DFT results

With DFT-PBEsol, we obtain for MoCr (Pm$\bar{3}$m) a cell volume of 26.56 Å³, a number of formula units Z of 1 and a volume per atom of 13.28 Å³.

With DFT (r2SCAN), we obtain for Sc$_2$MgO$_4$ (R3m) a cell volume (hexagonal axes) of 256.2 Å³ and a number of atoms in the cell of 21.

Calculations on Pd$_2$CuZn$_5$ (I4/mmm) with vdW-DF-cx yield a cell volume (Z = 2) of 214.6 Å³.

With DFT (LDA), we obtain for Mg$_2$B (P$\bar{3}$m1) a cell volume (6 atoms) of 93.16 Å³.

Calculations on shandite-type Rh$_3$In$_2$S$_2$ with DFT (r2SCAN) yield a cell volume (hexagonal axes) of 374.9 Å³, a number of formula units Z of 3 and a volume per atom of 17.85 Å³.

Calculations on SrIrPdGa$_2$ (I$\bar{4}$m2) with DFT (LDA) yield a cell volume (Z = 2) of 184.4 Å³ and a volume per atom of 18.44 Å³.

With PET-OMat-S (machine-learned potential), we obtain for Cu$_3$ZnGa$_2$ (P4/mmm) a cell volume (Z = 1) of 81.48 Å³.

Calculations on Li$_2$PbGeS$_4$ (I$\bar{4}$2m) with r2SCAN+rVV10 yield a cell volume (16 atoms) of 329.9 Å³ and a volume per atom of 20.62 Å³.

Calculations on (NH$_4$)$_2$InF$_5$ (C2/c) with r2SCAN+rVV10 yield a cell volume of 590.7 Å³ and a number of atoms in the cell of 64.

Calculations on ZnPdV2O6 (C2/m) with r2SCAN+U yield a cell volume of 1848 Å³ and a number of formula units Z of 16.

Calculations on YTlSnI$_6$ (P312) with hybrid DFT (HSE06) yield a cell volume (Z = 1) of 423.4 Å³.

With PET-OMAD-S+D3(BJ) (machine-learned potential), we obtain for Na$_2$AgAs (Cmcm) a cell volume (16 atoms) of 332.3 Å³ and a volume per atom of 20.77 Å³.

Calculations on Ga$_4$C (Pm$\bar{3}$m) with PBEsol+D3(BJ) yield a cell volume (5 atoms) of 77.76 Å³.

With MACE-MPA-0 (machine-learned potential), we obtain for CoAlNi (P3m1) a cell volume of 35.75 Å³ and a number of formula units Z of 1.

Calculations on HfFeNiSi$_2$ (I$\bar{4}$m2) with PET-OMat-S (machine-learned potential) yield a cell volume (Z = 2) of 134.8 Å³.

With DFT (LDA), we obtain for Na$_3$VTe$_4$ (I$\bar{4}$3m) a cell volume of 444.4 Å³, a number of formula units Z of 2 and a volume per atom of 27.78 Å³.

With Stillinger-Weber (force field), we obtain for ordered Hg$_{0.6}$Zn$_{0.4}$Te (R3m) a cell volume (hexagonal axes, 30 atoms) of 942.1 Å³ and a volume per atom of 31.40 Å³.

Calculations on Li$_4$SrAs$_2$ (R$\bar{3}$m) with DFT (LDA) yield a cell volume (hexagonal axes) of 381.6 Å³ and a number of formula units Z of 3.

Calculations on Ti$_6$TlSnC$_2$ (Fm$\bar{3}$m) with MACE-MPA-0 (machine-learned potential) yield a cell volume (Z = 4) of 601.5 Å³.

With DFT (r2SCAN), we obtain for CsSc$_2$F$_7$ (Cmmm) a cell volume (Z = 2) of 297.4 Å³.

With DFT (r2SCAN), we obtain for ZrPd$_2$Zn (Fm$\bar{3}$m) a cell volume (16 atoms) of 260.8 Å³ and a volume per atom of 16.30 Å³.

Calculations on Cs4Sr4AsPBi2 (I4mm) with DFT-PBEsol yield a cell volume of 1040 Å³ and a number of formula units Z of 2.

Calculations on ordered MgS$_{0.5}$Te$_{0.5}$ (I$\bar{4}$2d) with DFT-PBEsol yield a cell volume (16 atoms) of 438.2 Å³ and a volume per atom of 27.39 Å³.

Calculations on infinite-layer CaCuO$_2$ with DFT-PBE yield a cell volume of 48.15 Å³ and a number of formula units Z of 1.